Calculations on monoclinic CrMnNa3S5 in C2/m, No. 12 with DFT-PBE yield a unit cell volume of 745.2 Å³, a number of atoms in the cell of 40 and a volume per atom of 18.63 Å³. Calculations on LuPO4 in P4/nbm with SevenNet-l3i5 (machine-learned potential) yield a unit-cell volume of 126.3 Å³, a number of atoms in the cell of 12 and a volume per atom of 10.53 Å³. Calculations on tetragonal CaCsI2Cl in P4/mmm, No. 123 with r2SCAN+rVV10 yield a cell volume (5 atoms) of 202.7 Å³. Calculations on hexagonal Ga5PdY3 in P-62m, No. 189 with DFT-r2SCAN yield a cell volume V (9 atoms) of 177.6 Å³ and a volume per atom of 19.73 Å³. With DFT-r2SCAN, we obtain for BaCuTh2S5 in I4/mcm a conventional cell volume of 829.4 Å³ and a number of formula units Z of 4. Calculations on SrCaCd4 in Imm2 with DFT-r2SCAN yield a unit cell volume of 331.3 Å³, a number of formula units Z of 2 and a volume per atom of 27.61 Å³. With r2SCAN+D3(BJ), we obtain for stannite-type SnHgCu2Te4 a unit cell volume (16 atoms) of 475.3 Å³. With r2SCAN+D3(BJ)-ATM+SOC, we obtain for ScAuZnAl in F-43m a volume of the unit cell of 265.3 Å³, a number of atoms in the cell of 16 and a volume per atom of 16.58 Å³.